DFT results

At the a search for surface states (r2SCAN) level, chalcopyrite BeGeP<sub>2</sub> (remark: may differ on a face or cut of like energy) shows a computed band gap narrowing due to unoccupied surface states of 0.43 eV, a computed energy by which filled surface states extend into the bandgap of 0.00 eV and a computed part of the energy gap E<sub>g</sub> taken up by surface states of 0.43 eV.